When LaRhGa [P4/nmm] is calculated with DFT-r2SCAN, the cell volume V is 135.0 Å³ and the number of formula units Z is 2.

When Au6Pd [R-3m, #166] is calculated with DFT-r2SCAN, the unit cell volume (hexagonal axes) is 362.0 Å³ and the number of formula units Z is 3.

We ran DFT-r2SCAN on Ag15Cl3P4S16 [I-43d, #220] and found that its conventional cell volume is 3320 Å³, its number of formula units Z is 4 and its volume per atom is 21.84 Å³.

We ran rigid-ion Morse (force field) on inverse spinel Mg2TiO4 [Imma] and found that its unit cell volume is 307.6 Å³ and its number of atoms in the cell is 28.

When LaO6PbSb [P312, #149] is calculated with PET-MAD-S 1.6 (machine-learned potential), the unit-cell volume is 134.4 Å³, the number of formula units Z is 1 and the volume per atom is 14.93 Å³.

We ran PET-OMat-S (machine-learned potential) on Ag2S2SiTe2Zn [C2, #5] and found that its conventional cell volume is 408.8 Å³ and its number of atoms in the cell is 16.

We ran DFT-r2SCAN on P2S3Se3Ti [P-3, #147] and found that its unit cell volume (18 atoms) is 461.9 Å³ and its volume per atom is 25.66 Å³.

When SnBiSb2 [R3m] is calculated with r²SCAN+rVV10, the conventional cell volume (hexagonal axes) is 374.8 Å³ and the number of atoms in the cell is 12.